Computed values

NbWMo2 [Immm]
functional: PET-OMAD-S (machine-learned potential)
unit cell volume: 127.4 Å³
number of atoms in the cell: 8

HfMo2O8 (hafnium molybdate) [P6_3/m]
functional: DFT-r2SCAN
volume of the unit cell: 1344 Å³
number of atoms in the cell: 66
volume per atom: 20.36 Å³

MgCdSi2As4 [I-4]
functional: Hartree-Fock
volume of the conventional unit cell: 395.6 Å³
number of formula units Z: 2

YSbSe3 [P2_1/m]
functional: r²SCAN+rVV10
unit cell volume: 283.6 Å³
number of atoms in the cell: 10

Mo2RuRh3Si2 [I4mm]
functional: r²SCAN+SOC
volume of the conventional unit cell (16 atoms): 215.8 Å³

TaHf5CN5 [P3m1]
functional: DFT-r2SCAN
unit cell volume (Z = 1): 138.9 Å³
volume per atom: 11.57 Å³

SrFeO4 (strontium ferrate(VI)) [I4_1/amd]
functional: DFT-HSE06
unit-cell volume (24 atoms): 369.6 Å³
volume per atom: 15.40 Å³

Ir4Ga3Si [Im-3m]
functional: DFT-PBEsol
unit cell volume: 217.6 Å³
number of formula units Z: 2

Sn7Pb6Si [R3m]
functional: DFT-PBEsol
cell volume V (hexagonal axes): 1526 Å³
number of formula units Z: 3

AgPd3Zn2Si4 [C2]
functional: PET-OMAD-S (machine-learned potential)
cell volume V (Z = 2): 322.1 Å³

Al2NP [P3m1]
functional: DFT-PBEsol
volume of the conventional unit cell (4 atoms): 59.75 Å³
volume per atom: 14.94 Å³

K2Au4CdS4 [Ibam]
functional: vdW-DF-cx
unit cell volume (44 atoms): 1066 Å³
volume per atom: 24.22 Å³

Sr4Hf4O11 [Pmm2]
functional: DFT-PBEsol
volume of the conventional unit cell: 270.5 Å³
number of formula units Z: 1
volume per atom: 14.24 Å³

ordered ZrIrSi0.75Ge0.25 [Pm]
functional: HISS
unit cell volume: 191.3 Å³
number of atoms in the cell: 12
volume per atom: 15.94 Å³

HgCdSTe [R3m]
functional: Stillinger-Weber (force field)
conventional cell volume (hexagonal axes, 12 atoms): 349.4 Å³

Lu2NiSi6 [Cmmm]
functional: DFT-r2SCAN
unit cell volume (18 atoms): 297.5 Å³
volume per atom: 16.53 Å³

Al4CN2S [I-42m]
functional: DFT-PBEsol
unit cell volume (16 atoms): 202.0 Å³

KTl4F5 [I4/m]
functional: DFT-r2SCAN
cell volume V: 427.2 Å³
number of formula units Z: 2

TiRuRhZn [P4mm]
functional: PET-MAD-S 1.6 (machine-learned potential)
conventional cell volume (Z = 1): 55.79 Å³

Rb2In2(Te4O10)(TeO3)2 [P-1]
functional: vdW-DF2
conventional cell volume (Z = 1): 488.3 Å³
volume per atom: 18.78 Å³

MnFe3Al2 [Cmmm]
functional: DFT-PBEsol
volume of the conventional unit cell: 132.6 Å³
number of atoms in the cell: 12

AgCuGa2Te2Se2 [C2]
functional: r²SCAN+rVV10
conventional cell volume: 410.4 Å³
number of atoms in the cell: 16

Sr3Pt17Au5 [C2/m]
functional: DFT-PBEsol
unit-cell volume (Z = 2): 912.0 Å³

Sn2PtS3Se3 [Cm]
functional: r²SCAN+rVV10
volume of the conventional unit cell (18 atoms): 417.7 Å³

Sc3Cd2In [P-3m1]
functional: r²SCAN+rVV10
unit cell volume (6 atoms): 130.4 Å³
volume per atom: 21.73 Å³

Mg3Pt6HgGa2 [P3]
functional: DFT-r2SCAN
cell volume: 388.3 Å³
number of formula units Z: 2
volume per atom: 16.18 Å³

Co3NiCu2 [Amm2]
functional: EAM (force field)
volume of the unit cell (12 atoms): 135.6 Å³

ordered Ga0.8Al0.2As [I-4]
functional: DFT-PBEsol
cell volume V (20 atoms): 460.4 Å³

L21 MnNi2Ga
functional: WC
unit-cell volume (16 atoms): 188.6 Å³

CdGaAsSe [R3m]
functional: PET-OMat-S+D3(BJ) (machine-learned potential)
unit cell volume (hexagonal axes, Z = 3): 306.8 Å³

Zn2SeTe [R3m]
functional: DFT-r2SCAN
volume of the conventional unit cell (hexagonal axes): 304.6 Å³
number of formula units Z: 3

RuIrNi [I4mm]
functional: PET-OMat-S (machine-learned potential)
unit cell volume (Z = 2): 78.85 Å³